Simulation summary

Task: estimate the r²SCAN result for V6MnRu5 (Immm).
Answer: formation energy from the elements -0.29 eV per atom

Task: estimate the r2SCAN+U+rVV10 shifted to the HSE06 gap result for RbCoRhCl6 (C2).
Answer: refractive index in the long-wavelength limit 1.84, electronic dielectric constant 3.40, refractive index n (λ = 589 nm) 1.90, optical birefringence (λ → ∞) 0.053, Δn at 589 nm 0.068 and Abbe coefficient 20

Task: estimate the r2SCAN+rVV10 result for the tetragonal TiAl3(112)/orthorhombic BaPdS2(010) interface.
Answer: minimum distance across the interface d_min 2.32 Å and interfacial dipole shift 1.09 eV

Task: estimate the r2SCAN+rVV10 result for monolayer SnSe2 on TaN(100) (remark: the sheet didn't stay whole).
Answer: interfacial separation d_int 2.443 Å, work function Φ of the contact 3.182 eV and ΔE_vac on adding the sheet 1.930 eV